Calculated properties

Formula & Space group & Case & Method & First-shell Ba bond distance (max.) [Å] & Mean strain normal to the load axis [%] \\
\hline
barium thallium oxide BaTl$_{2}$O$_{4}$ & Cmcm, no. 63 & +1.5% uniaxial strain parallel to [001] & r²SCAN & 3.031 & -0.597 \\